Computed values

* Ge2IrTe2Se2 (C2/m): r2SCAN+rVV10 energy above the ground-state hull 99 meV per atom, cohesion energy 3.97 eV atom⁻¹, DOS(EF) 0.34 per eV per atom, bare electronic specific heat coefficient γ 5.60 mJ/(mol K²), mass density 7.36 g/cm^3, SOC-corrected formation energy -0.235 eV atom⁻¹
* HfRhIr2 (P4/mmm): r2SCAN energy above the ground-state hull 0.0 meV per atom, cohesion energy 7.34 eV atom⁻¹, DOS(EF) 0.68 per eV per atom, bare electronic specific heat coefficient γ 6.44 mJ/(mol K²), mass density 18.17 g/cm^3, SOC-corrected formation energy -0.831 eV atom⁻¹
* SrPdPtBi2 (P21/m): r2SCAN+rVV10 energy above the ground-state hull 8 meV per atom, cohesion energy 4.16 eV atom⁻¹, DOS(EF) 0.43 per eV per atom, bare electronic specific heat coefficient γ 5.10 mJ/(mol K²), mass density 10.64 g/cm^3, SOC-corrected formation energy -0.568 eV atom⁻¹
* Sc7Sn (Fm-3m): r2SCAN energy above the ground-state hull 96 meV per atom, cohesion energy 4.09 eV atom⁻¹, DOS(EF) 0.71 per eV per atom, bare electronic specific heat coefficient γ 13.36 mJ/(mol K²), mass density 3.73 g/cm^3, SOC-corrected formation energy -0.159 eV atom⁻¹
* BaSr3Ir (Pmn21): r2SCAN+rVV10 energy above the ground-state hull 22 meV per atom, cohesion energy 3.27 eV atom⁻¹, DOS(EF) 0.65 per eV per atom, bare electronic specific heat coefficient γ 7.65 mJ/(mol K²), mass density 4.36 g/cm^3, SOC-corrected formation energy -0.115 eV atom⁻¹
* MnNi5Al4 (P4/mmm): r2SCAN energy above the ground-state hull 19 meV per atom, cohesion energy 4.67 eV atom⁻¹, DOS(EF) 0.45 per eV per atom, bare electronic specific heat coefficient γ 10.7 mJ/(mol K²), mass density 6.39 g/cm^3
* zirconium(I) fluoride (ZrF) (R-3m): r2SCAN+rVV10 energy above the ground-state hull 64 meV per atom, cohesion energy 5.92 eV atom⁻¹, DOS(EF) 0.21 per eV per atom, bare electronic specific heat coefficient γ 1.00 mJ/(mol K²), mass density 5.60 g/cm^3
* Ba2AgZrSe5 (Cmc21): r2SCAN+rVV10 energy above the ground-state hull 78 meV per atom, cohesion energy 4.59 eV atom⁻¹, DOS(EF) 0.38 per eV per atom, bare electronic specific heat coefficient γ 8.10 mJ/(mol K²), mass density 5.76 g/cm^3
* Sc4FeIn (C2/c): r2SCAN energy above the ground-state hull 100 meV per atom, cohesion energy 4.06 eV atom⁻¹, DOS(EF) 0.86 per eV per atom, bare electronic specific heat coefficient γ 12.18 mJ/(mol K²), mass density 4.35 g/cm^3
* Ba3Mg9Zn2 (Immm): r2SCAN energy above the ground-state hull 92 meV per atom, cohesion energy 1.77 eV atom⁻¹, DOS(EF) 0.61 per eV per atom, bare electronic specific heat coefficient γ 20.2 mJ/(mol K²), mass density 3.01 g/cm^3
* AmMg2FeH8 (P-3m1): r2SCAN energy above the ground-state hull 0.0 meV per atom, cohesion energy 2.81 eV atom⁻¹, DOS(EF) 0.05 per eV per atom, bare electronic specific heat coefficient γ 1.3 mJ/(mol K²), mass density 5.47 g/cm^3, SOC-corrected formation energy -0.379 eV atom⁻¹
* AgCuNi2F8 (Cmmm): r2SCAN+U energy above the ground-state hull 45 meV per atom, DOS(EF) 0.34 per eV per atom, bare electronic specific heat coefficient γ 9.5 mJ/(mol K²), mass density 5.07 g/cm^3
* Ti5Mn (P4/mmm): r2SCAN energy above the ground-state hull 62 meV per atom, cohesion energy 4.42 eV atom⁻¹, DOS(EF) 1.00 per eV per atom, bare electronic specific heat coefficient γ 14.10 mJ/(mol K²), mass density 5.07 g/cm^3
* Ca4SiSb (P4/mmm): r2SCAN energy above the ground-state hull 22 meV per atom, cohesion energy 3.37 eV atom⁻¹, DOS(EF) 0.44 per eV per atom, bare electronic specific heat coefficient γ 6.24 mJ/(mol K²), mass density 2.69 g/cm^3, SOC-corrected formation energy -0.781 eV atom⁻¹
* SrAuAl (P63/mmc): r2SCAN energy above the ground-state hull 61 meV per atom, cohesion energy 3.56 eV atom⁻¹, DOS(EF) 0.64 per eV per atom, bare electronic specific heat coefficient γ 4.53 mJ/(mol K²), mass density 6.62 g/cm^3, SOC-corrected formation energy -0.644 eV atom⁻¹
* CaLa2Si6 (P6/mmm): r2SCAN energy above the ground-state hull 51 meV per atom, cohesion energy 4.78 eV atom⁻¹, DOS(EF) 0.59 per eV per atom, bare electronic specific heat coefficient γ 12.42 mJ/(mol K²), mass density 4.21 g/cm^3